Calculated properties

[DFT-r2SCAN] Ba2HgTeO6 (space group Fm-3m, cubic): bulk modulus = 121 GPa